- sodium manganese vanadium sulfide Na2MnV2S6 in C2/m: r2SCAN Vzz(Na) -0.60 ×10²¹ V/m², η of the EFG at Na 0.34, magnitude of CQ(Na) 1.51 MHz, highest nuclear quadrupole resonance frequency of sodium 0.770 MHz, Vzz(Mn) 2.88 ×10²¹ V/m², η of the EFG at Mn 0.59
- zirconium cobalt phosphide Zr2CoP2 in P6_3/mmc: r2SCAN Vzz(Zr) -1.26 ×10²¹ V/m², η of the EFG at Zr 0.03, magnitude of CQ(Zr) 5.37 MHz, highest nuclear quadrupole resonance frequency of zirconium 1.61 MHz, Vzz(Co) 9.73 ×10²¹ V/m², η of the EFG at Co 0.12
- cesium yttrium uranium selenide Cs3YU2Se6 in C2/m: r²SCAN+rVV10 Vzz(Y) 1.12 ×10²¹ V/m², η of the EFG at Y 0.09
- rubidium silver manganese bromide RbAgMnBr6 in P312: r²SCAN+U+rVV10 Vzz(Mn) -0.006 ×10²¹ V/m², η of the EFG at Mn 0.00, magnitude of CQ(Mn) 0.050 MHz, highest nuclear quadrupole resonance frequency of manganese 0.015 MHz, Vzz(Br) 29.1 ×10²¹ V/m², η of the EFG at Br 0.72
- barium magnesium gold germanide Ba2MgAu3Ge4 in P-4m2: r2SCAN Vzz(Ba) 5.38 ×10²¹ V/m², η of the EFG at Ba 0.19, magnitude of CQ(Ba) 30.7 MHz, highest nuclear quadrupole resonance frequency of barium 15.4 MHz, Vzz(Mg) -0.71 ×10²¹ V/m², η of the EFG at Mg 0.00
- AlPS2Se2 in P1: r²SCAN+rVV10 Vzz(Al) 1.16 ×10²¹ V/m², η of the EFG at Al 0.03, magnitude of CQ(Al) 4.13 MHz, highest nuclear quadrupole resonance frequency of aluminum 1.24 MHz, Vzz(P) 0.44 ×10²¹ V/m², η of the EFG at P 0.86
- ZrRhZn intermetallic in Cmcm: r2SCAN Vzz(Zr) 5.20 ×10²¹ V/m², η of the EFG at Zr 0.28, magnitude of CQ(Zr) 22.1 MHz, highest nuclear quadrupole resonance frequency of zirconium 6.54 MHz, Vzz(Rh) 1.24 ×10²¹ V/m², η of the EFG at Rh 0.69
- francium copper tantalum sulfide Fr2CuTaS4 in Fddd: r²SCAN+rVV10 Vzz(Fr) -10.9 ×10²¹ V/m², η of the EFG at Fr 0.90, Vzz(Cu) -1.39 ×10²¹ V/m², η of the EFG at Cu 0.18, magnitude of CQ(Cu) 7.38 MHz, highest nuclear quadrupole resonance frequency of copper 3.71 MHz
- cesium sodium zinc fluoride Cs3NaZn2F8 in P-3m1: r2SCAN Vzz(Na) -0.46 ×10²¹ V/m², η of the EFG at Na 0.00, magnitude of CQ(Na) 1.16 MHz, highest nuclear quadrupole resonance frequency of sodium 0.580 MHz, Vzz(Zn) -3.54 ×10²¹ V/m², η of the EFG at Zn 0.00
- Cu2RhTeO6 in P-1: r²SCAN+U Vzz(Rh) 5.42 ×10²¹ V/m², η of the EFG at Rh 0.50, Vzz(Te) 10.6 ×10²¹ V/m², η of the EFG at Te 0.93
- AuK2O4P in P2_1/m: r2SCAN Vzz(P) -3.71 ×10²¹ V/m², η of the EFG at P 0.79
- NaBeCrSe3 in Cmcm: r2SCAN Vzz(Na) 0.177 ×10²¹ V/m², η of the EFG at Na 0.04, magnitude of CQ(Na) 0.446 MHz, highest nuclear quadrupole resonance frequency of sodium 0.223 MHz, Vzz(Be) 0.21 ×10²¹ V/m², η of the EFG at Be 0.98
- lanthanum ruthenium phosphide La2RuP in Amm2: r2SCAN Vzz(Ru) 7.30 ×10²¹ V/m², η of the EFG at Ru 0.79, magnitude of CQ(Ru) 81.2 MHz, highest nuclear quadrupole resonance frequency of ruthenium 22.2 MHz, Vzz(P) -2.49 ×10²¹ V/m², η of the EFG at P 0.55
- CsC4O3N2H4I in P-1: r2SCAN Vzz(Cs) 3.32 ×10²¹ V/m², η of the EFG at Cs 0.56, magnitude of CQ(Cs) 0.275 MHz, highest nuclear quadrupole resonance frequency of cesium 0.057 MHz, Vzz(I) 5.85 ×10²¹ V/m², η of the EFG at I 0.32
- lanthanum indium bromide LaInBr in R-3m: r²SCAN+rVV10 Vzz(La) 5.46 ×10²¹ V/m², η of the EFG at La 0.00, magnitude of CQ(La) 27.2 MHz, highest nuclear quadrupole resonance frequency of lanthanum 5.83 MHz, Vzz(In) -2.87 ×10²¹ V/m², η of the EFG at In 0.00
- Tl3OBr in P63/mmc: r²SCAN+rVV10 Vzz(Br) -6.64 ×10²¹ V/m², η of the EFG at Br 0.00, magnitude of CQ(Br) 49.5 MHz, highest nuclear quadrupole resonance frequency of bromine 24.8 MHz